First-principles data

Compound, Method, Remark, Formation energy [eV/atom]
"amorphous Ge–As–Se (14 at.% Ge, 41 at.% As and 45 at.% Se)", r²SCAN+D3, a learned potential made the glass, -0.049
amorphous Al51Si49 oxynitride with 34% N, r²SCAN, a learned potential made the glass, -2.302
amorphous Si0.59Al0.36Ti0.05O1.82, r²SCAN, a learned potential made the glass, -2.970
amorphous Si0.62Mg0.31Ti0.07O1.69, r²SCAN, a learned potential made the glass, -2.924